Computed values

MgCrZn4 (F-43m, #216) / r²SCAN / net moment: 0.68 μB/atom